First-principles data

Task: estimate the PET-OMat-S+D3(BJ) (machine-learned potential) result for Bi6TeSe5 (space group P3m1).
Answer: cell volume V 359.6 Å³, number of formula units Z 1 and volume per atom 29.96 Å³

Task: estimate the r2SCAN meta-GGA result for TlSnBr3 (space group R3c) (remark: doubtful: it relaxed to a cell whose proportions differ from the given one's by over 8%).
Answer: unit cell volume (hexagonal axes, Z = 6) 1147 Å³

Task: estimate the r2SCAN+rVV10 result for NbMo2Se2Te4 (space group P3m1).
Answer: volume of the conventional unit cell (9 atoms) 226.6 Å³

Q: What does DFT (PBEsol) give for PdPt3Sn8 (space group Pm-3m, cubic)?
A: The conventional cell volume (Z = 1) is 269.5 Å³.

Task: estimate the PBE0 result for ErReO5 (space group I-4, tetragonal).
Answer: volume of the conventional unit cell 1062 Å³ and number of formula units Z 8

Q: What does r2SCAN meta-GGA give for Sc4ZnGaO (space group Cmcm, orthorhombic)?
A: The unit-cell volume (Z = 4) is 511.8 Å³.

Task: estimate the EAM (force field) result for Co3Ni3Cu2 (space group Pmm2, orthorhombic).
Answer: cell volume 89.61 Å³, number of formula units Z 1 and volume per atom 11.20 Å³

Task: estimate the optB86b-vdW result for GeSH2 (space group Cm).
Answer: unit-cell volume (8 atoms) 154.5 Å³

Task: estimate the DFT (PBEsol) result for Ba5AuZn4 (space group P4/mmm, tetragonal).
Answer: volume of the conventional unit cell (10 atoms) 313.1 Å³

Q: What does r2SCAN meta-GGA give for Ti3C2V (space group P63/mmc, hexagonal)?
A: The unit cell volume (12 atoms) is 148.0 Å³ and the volume per atom is 12.33 Å³.

Q: What does r2SCAN meta-GGA give for SrCuCrF7 (space group Imma, orthorhombic)?
A: The unit cell volume is 554.4 Å³, the number of formula units Z is 4 and the volume per atom is 13.86 Å³.

Q: What does r2SCAN+rVV10 give for Ba2ZnSbTe5 (space group Cmc21, orthorhombic)?
A: The unit-cell volume (Z = 4) is 1261 Å³ and the volume per atom is 35.02 Å³.

Q: What does r2SCAN+U give for TiW2O6 (space group Pbcn, orthorhombic)?
A: The cell volume V (Z = 4) is 401.8 Å³.

Task: estimate the MACE-MPA-0 (machine-learned potential) result for CdZnSeTe (space group R3m, rhombohedral).
Answer: unit-cell volume (hexagonal axes, 12 atoms) 357.9 Å³

Task: estimate the r2SCAN+rVV10 result for RaPo (space group Fm-3m, cubic).
Answer: unit cell volume 396.7 Å³ and number of atoms in the cell 8

Q: What does HSE06 hybrid DFT give for BaAl2SiS6 (space group P1)?
A: The unit cell volume (10 atoms) is 232.5 Å³.

Task: estimate the r2SCAN meta-GGA result for Y2CoNi4Ge3 (space group P-4m2, tetragonal).
Answer: unit-cell volume 154.7 Å³ and number of atoms in the cell 10

Task: estimate the DFT (PBE) result for Ta6CoGe2 (space group P-62m, hexagonal).
Answer: volume of the unit cell 149.9 Å³, number of formula units Z 1 and volume per atom 16.66 Å³

Q: What does r2SCAN meta-GGA give for Pb4Ge2TeSe5 (space group C2/m) (remark: doubtful: this method may have relaxed the cell to another structure than the given one)?
A: The cell volume (24 atoms) is 674.9 Å³.

Task: estimate the DFT-LDA result for MnCoZn2 (space group I4/mmm, tetragonal).
Answer: conventional cell volume 93.14 Å³, number of formula units Z 2 and volume per atom 11.64 Å³

Q: What does MS2 give for SnSb3 (space group R-3m, rhombohedral)?
A: The unit-cell volume (hexagonal axes, Z = 6) is 680.1 Å³ and the volume per atom is 28.34 Å³.

Q: What does r2SCAN+rVV10 give for tetradymite-type Sb2Te2Se (space group R-3m, rhombohedral)?
A: The cell volume V (hexagonal axes, Z = 3) is 465.8 Å³.

Task: estimate the DFT (PBEsol) result for In2Ga2P3As (space group P3m1, trigonal).
Answer: unit cell volume 186.5 Å³, number of atoms in the cell 8 and volume per atom 23.31 Å³

Task: estimate the r2SCAN+D3(BJ) result for Ti2Pd2GaBi (space group I-42d).
Answer: conventional cell volume (24 atoms) 453.1 Å³

Q: What does r2SCAN meta-GGA give for YCuSn2 (space group Cmcm, orthorhombic)?
A: The volume of the unit cell (Z = 4) is 364.5 Å³ and the volume per atom is 22.78 Å³.

Q: What does r2SCANh give for PtZn2Si (space group I-42d, tetragonal)?
A: The volume of the unit cell (Z = 4) is 270.6 Å³.

Q: What does r2SCAN+rVV10 give for Sr4AsTe2Br (space group I4/mmm, tetragonal)?
A: The unit cell volume (Z = 2) is 558.1 Å³.

Q: What does GFN1-xTB (tight binding) give for B20 CoSi?
A: The conventional cell volume is 91.88 Å³ and the number of formula units Z is 4.

Q: What does r2SCAN meta-GGA give for Pt4Cd4Si (space group Cmmm, orthorhombic)?
A: The volume of the conventional unit cell (18 atoms) is 312.5 Å³.

Q: What does r2SCAN meta-GGA give for Heusler Ni2HfAl (space group Fm-3m, cubic)?
A: The conventional cell volume (Z = 4) is 220.6 Å³.

Task: estimate the Stillinger-Weber (force field) result for Hg2SeS (space group P-4m2).
Answer: conventional cell volume 106.3 Å³ and number of formula units Z 1

Task: estimate the r2SCAN+U result for Ba3FeSbO7 (space group Cmcm, orthorhombic).
Answer: unit-cell volume 711.4 Å³ and number of formula units Z 4